Calculated properties

With r2SCAN, we obtain for the calcium nickel silicide CaNi6Si4 in P-6m2, #187 an interband ε2 at 0.5 eV of 68, an interband ε2 at 0.75 eV of 56, an interband ε2 at 1 eV of 38, an interband ε2 at 1.25 eV of 21, an interband ε2 at 1.5 eV of 16 and an interband ε2 at 2 eV of 18.